Simulation summary

CuInSiS4 (I-4), N on S's site by r2SCAN with HSE06 band edges → emission FWHM at 300 K for electron capture in charge state 0 0.32 eV
ordered Mg<sub>0.5</sub>Zn<sub>0.5</sub>Te (I-42d, No. 122), Te<sub>Zn</sub> center by r2SCAN+rVV10 with HSE06 band edges → spectral width of the emission at T = 300 K (h⁺ capture, initial q = -1) 0.49 eV